Within DFT-r2SCAN, SrCaFeGeO<sub>6</sub> [F-43m, #216] is found to have a unit cell volume (40 atoms) of 439.1 Å³.
Within PBEsol+D3, Li<sub>2</sub>InAlSe<sub>4</sub> [I-4, #82] is found to have a unit cell volume (16 atoms) of 376.7 Å³.
V<sub>12</sub>CdHgGe<sub>2</sub> [Fm-3, #202] was studied in DFT-PBEsol, where its unit cell volume (64 atoms) equals 887.1 Å³.
ordered Ga<sub>0.5</sub>Al<sub>0.5</sub>N [P3m1, #156] was studied in DFT-PBE, where its unit cell volume equals 44.80 Å³ and its number of atoms in the cell equals 4.
AlPOSe<sub>3</sub> [P1, #1] was studied in DFT-PBEsol, where its unit cell volume equals 140.4 Å³ and its number of atoms in the cell equals 6.
CsZnAs [P6<sub>3</sub>/mmc, #194] was studied in DFT-r2SCAN, where its unit cell volume equals 184.5 Å³, its number of formula units Z equals 2 and its volume per atom equals 30.75 Å³.
Ti5WC3 [P3m1] was studied in r²SCAN+SOC, where its unit cell volume (9 atoms) equals 116.6 Å³ and its volume per atom equals 12.96 Å³.
Within r²SCAN+D3(BJ), TaO<sub>2</sub> (tantalum dioxide) [I4<sub>1</sub>/a, #88] is found to have a unit cell volume (96 atoms) of 1117 Å³.